Calculated properties

Within vdW-DF-C09, Ag<sub>2</sub>IrMo<sub>2</sub>Pt<sub>3</sub> in Pmm2, No. 25 (remark: doubtful: it includes the strain energy of another functional's geometry) is found to have a formation energy of 0.01 eV/atom. Cr2(SO4)3 in R-3 was studied in r2SCAN+U, where its vibrational free energy (50 K) equals 99 meV/atom, its vibrational free energy (100 K) equals 98 meV/atom, its vibrational free energy (200 K) equals 91 meV/atom, its vibrational free energy (298 K) equals 79 meV/atom, its vibrational free energy (600 K) equals 10 meV/atom and its vibrational free energy (1000 K) equals -131 meV/atom. Within r2SCAN-L, GePd<sub>2</sub> in I4/mmm, No. 139 is found to have a density of states within about 0.4 eV of the Fermi level of 0.370 states/eV per atom. BaCoNa<sub>2</sub>O<sub>8</sub>V<sub>2</sub> in P-3, No. 147 was studied in r2SCAN+U, where its mean electron effective mass equals 3.00 m_e.